DFT results

AlBAs2 in P-4m2, #115, -1% biaxial strain in the (001) plane by PBEsol => out-of-plane strain ε⊥ for the (001) orientation 0.654 %
GaAlN2 in P4/mmm, -1.2% biaxial strain in the (001) plane by PBEsol => out-of-plane strain ε⊥ for the (001) orientation 1.064 %
argutite (germanium(IV) oxide), +0.75% biaxial strain in the (001) plane by PBEsol => out-of-plane strain ε⊥ for the (001) orientation -0.457 %
GaAlSb2 in P-4m2, #115, +0.75% biaxial strain in the (001) plane by PBEsol => out-of-plane strain ε⊥ for the (001) orientation -0.729 %
GaBP2 in P-4m2, #115, -1.5% biaxial strain in the (001) plane by PBEsol => out-of-plane strain ε⊥ for the (001) orientation 0.976 %
InBN2 in P-4m2, #115, +0.5% biaxial strain in the (001) plane by PBEsol => out-of-plane strain ε⊥ for the (001) orientation -0.362 %
rutile tin(IV) oxide, -2.4% biaxial strain in the (001) plane by PBEsol => out-of-plane strain ε⊥ for the (001) orientation 1.883 %
Cd2STe in P-4m2, #115, +1.5% biaxial strain in the (001) plane by PBEsol => out-of-plane strain ε⊥ for the (001) orientation -2.192 %